Computed values

At the hybrid DFT (HSE06) level, monoclinic Sc₂GeTe₄ [C2/m, no. 12] shows a unit-cell volume of 418.5 Å³ and a number of formula units Z of 2.
At the hybrid DFT (HSE06) level, monoclinic Pb₂HgS₂Cl₂ [C2/m, no. 12] shows a unit-cell volume (Z = 2) of 444.2 Å³ and a volume per atom of 31.73 Å³.
According to RPBE, cubic ZrTi₃N₄ [Pm-3m, no. 221] has a unit-cell volume (8 atoms) of 84.38 Å³.
At the DFT (r2SCAN) level, Ag2PtF6 [P-3] shows a unit-cell volume of 121.1 Å³, a number of formula units Z of 1 and a volume per atom of 13.46 Å³.
At the PW91 level, orthorhombic Ga₃PAs₂ [Imm2, no. 44] shows a unit-cell volume of 275.5 Å³ and a number of atoms in the cell of 12.
At the EAM (force field) level, monoclinic Fe₃CoPd₂ [P2/m, no. 10] shows a unit-cell volume (6 atoms) of 76.77 Å³.
At the DFT (PBE) level, rock-salt SrTe [Fm-3m] shows a unit-cell volume of 304.1 Å³ and a number of formula units Z of 4.
According to DFT (PBEsol), Heusler ScCu₂In [Fm-3m, no. 225] has a unit-cell volume of 252.6 Å³ and a number of atoms in the cell of 16.